DFT results

trigonal Sr3Cu2Zn2Sb4 (P-3m1)
functional: MACE-MPA-0 (machine-learned potential)
cell volume V: 297.5 Å³
number of formula units Z: 1
volume per atom: 27.05 Å³

orthorhombic Zr3Pd2Si3 (Cmcm)
functional: PET-OMat-S (machine-learned potential)
unit cell volume: 545.0 Å³
number of atoms in the cell: 32

NaH (Fm-3m)
functional: GGA-PBEsol
cell volume V (Z = 4): 110.0 Å³

trigonal GaAlSeS (P3m1)
functional: r2SCAN+rVV10
volume of the conventional unit cell: 93.00 Å³
number of formula units Z: 1
volume per atom: 23.25 Å³

orthorhombic Sn3GeSi2 (C222_1)
functional: GFN1-xTB (tight binding)
unit cell volume (24 atoms): 666.4 Å³
volume per atom: 27.77 Å³

monoclinic trititanium pentoxide (C2)
functional: r2SCAN+U
volume of the unit cell: 348.8 Å³
number of atoms in the cell: 32

hexagonal LuIn2 (P6/mmm)
functional: PET-MAD-S 1.6 (machine-learned potential)
conventional cell volume (Z = 1): 71.98 Å³

monoclinic ZrTiSn2S8 (P2/m)
functional: PBE+D3(BJ)
volume of the unit cell: 256.4 Å³
number of formula units Z: 1

CdI (P-3m1)
functional: optB86b-vdW
unit cell volume (Z = 2): 149.3 Å³

monoclinic BaGdMo2O6 (P2_1)
functional: r2SCAN+U
cell volume V (20 atoms): 265.0 Å³
volume per atom: 13.25 Å³

orthorhombic Cd2Hg2ZnSe5 (Imm2)
functional: LDA
unit-cell volume (20 atoms): 533.8 Å³

hexagonal Ag3SbO3 (P-62m)
functional: r2SCAN+rVV10
unit cell volume (28 atoms): 423.6 Å³
volume per atom: 15.13 Å³

A15 trivanadium silicide (Pm-3n)
functional: r2SCAN+D4
volume of the conventional unit cell: 101.6 Å³
number of atoms in the cell: 8

triclinic CF5NS2 (P-1)
functional: PBEsol+D3
unit-cell volume: 234.9 Å³
number of formula units Z: 2

Ra2Si5N8 (Pmn21)
functional: r²SCAN
unit cell volume (30 atoms): 387.6 Å³

TaAlCu4 (F-43m)
functional: r2SCAN+rVV10
conventional cell volume (Z = 4): 310.7 Å³
volume per atom: 12.95 Å³

rock-salt lead sulphide
functional: r²SCAN
cell volume V: 213.8 Å³
number of formula units Z: 4

tetragonal Ru2Al3 (I4/mmm)
functional: PET-MAD-S 1.6 (machine-learned potential)
volume of the unit cell: 135.7 Å³
number of formula units Z: 2

monoclinic HfZr4N4 (C2/m)
functional: r²SCAN
cell volume V: 240.1 Å³
number of atoms in the cell: 18
volume per atom: 13.34 Å³

tetragonal CuMgMnPtSe4 (P-4m2)
functional: r2SCAN+rVV10
unit cell volume (Z = 2): 364.6 Å³

orthorhombic K2PdO2 (Immm)
functional: GGA-PBEsol
volume of the conventional unit cell (10 atoms): 158.3 Å³

triclinic Fe8O9 (P-1)
functional: r2SCAN+U
volume of the conventional unit cell: 358.4 Å³
number of atoms in the cell: 34
volume per atom: 10.54 Å³

tetragonal Sr4CaCu (P4/mmm)
functional: GGA-PBEsol
unit cell volume: 240.7 Å³
number of formula units Z: 1

orthorhombic Cs2PtBi2 (Cmcm)
functional: HSE
volume of the conventional unit cell: 851.3 Å³
number of formula units Z: 4

TaRu5Si4 (P4/mmm)
functional: r²SCAN
volume of the conventional unit cell: 130.0 Å³
number of atoms in the cell: 10

cubic HfIrCu4 (F-43m)
functional: LDA
unit cell volume: 301.3 Å³
number of formula units Z: 4
volume per atom: 12.55 Å³

SbSBr (Pnma)
functional: AM05
remark: it relaxed far from the starting structure
unit cell volume: 357.6 Å³
number of formula units Z: 4
volume per atom: 29.80 Å³

rhombohedral K9Cu2As4 (R-3m)
functional: GGA-PBE
cell volume V (hexagonal axes, 45 atoms): 1535 Å³

ZnSiN2 (P41212)
functional: r²SCAN
volume of the conventional unit cell: 169.9 Å³
number of formula units Z: 4

tetragonal GdMo2Al4 (I4/mmm)
functional: r²SCAN
cell volume (Z = 2): 242.5 Å³
volume per atom: 17.32 Å³

monoclinic CsKO (C2/m)
functional: GGA-PBEsol
conventional cell volume (12 atoms): 371.8 Å³

trigonal CSi5 (P3m1)
functional: GGA-PBE
unit-cell volume: 102.3 Å³
number of formula units Z: 1